Simulation summary

MoNi4Cu in I422, tetragonal; DFT-r2SCAN; unit cell volume (12 atoms): 148.7 Å³; volume per atom: 12.39 Å³
ZnSnO3 in Cm; MACE-MPA-0 (machine-learned potential); unit cell volume (20 atoms): 262.2 Å³
ordered MoS1.5Se0.5 in C2/m, monoclinic; PET-OMat-S+D3(BJ) (machine-learned potential); unit cell volume (24 atoms): 434.0 Å³; volume per atom: 18.08 Å³
ThPaPt2 in P21/c; DFT-r2SCAN; unit cell volume (Z = 4): 375.8 Å³; volume per atom: 23.49 Å³
Na2HfSeO6 in R-3, rhombohedral; DFT-HSE06; unit cell volume (hexagonal axes): 325.7 Å³; number of formula units Z: 3
cadmium metaborate (CdB2O4) in P6_3, hexagonal; DFT-r2SCAN; unit cell volume: 489.4 Å³; number of formula units Z: 8; volume per atom: 8.740 Å³
ScAgC2 in P4/nmm, tetragonal; DFT (LDA); unit cell volume: 97.14 Å³; number of formula units Z: 2; volume per atom: 12.14 Å³
CuIn3 in Pm-3m, cubic; DFT (LDA); unit cell volume (4 atoms): 81.60 Å³
CsLiTaNbO6 in R3m; MACE-MPA-0+D3(BJ) (machine-learned potential); unit cell volume (hexagonal axes): 411.2 Å³; number of formula units Z: 3
Rb2CuS2 in Immm, orthorhombic; r²SCANh; unit cell volume: 261.2 Å³; number of formula units Z: 2
bismuth tantalate (BiTaO4) in I4_1/amd, tetragonal; MS0; unit cell volume (Z = 4): 378.1 Å³
Pb2Cu3PdO7 in P2/m, monoclinic; DFT-r2SCAN; unit cell volume (26 atoms): 331.5 Å³
Y2Sc2AlN5 in R3m, rhombohedral; SevenNet-l3i5 (machine-learned potential); unit cell volume (hexagonal axes, 30 atoms): 367.4 Å³
HfGeSi2O8 in Imm2; DFT-PBE; unit cell volume (24 atoms): 232.9 Å³; volume per atom: 9.705 Å³
Li3NbS4 in I-43m, cubic; HSEsol; unit cell volume: 1057 Å³; number of formula units Z: 8
Mn2TiS4 in C2/m, monoclinic; DFT-PBEsol; unit cell volume (Z = 2): 212.3 Å³; volume per atom: 15.16 Å³
AuInTe2 in I-42m; r²SCAN+rVV10; unit cell volume (Z = 4): 533.8 Å³
MnSnN2 in I-42d, tetragonal; DFT-r2SCAN; unit cell volume: 223.5 Å³; number of formula units Z: 4
Cs2AgAuO2 in C2/m; DFT-r2SCAN; unit cell volume (12 atoms): 363.7 Å³
MnFe2Co2 in Fmmm; DFT-r2SCAN; unit cell volume (Z = 4): 239.8 Å³; volume per atom: 11.99 Å³
BaPtIn5 in P4/mmm, tetragonal; AM05; unit cell volume (Z = 1): 178.5 Å³
NiAu2Ga in Pmmm, orthorhombic; DFT-PBEsol; unit cell volume: 59.49 Å³; number of formula units Z: 1; volume per atom: 14.87 Å³
HfRuPdSi2 in I-4m2; DFT-r2SCAN; unit cell volume (10 atoms): 152.9 Å³
Co2Rh5Pt2 in C2/m, monoclinic; DFT-r2SCAN; unit cell volume (Z = 2): 246.4 Å³; volume per atom: 13.69 Å³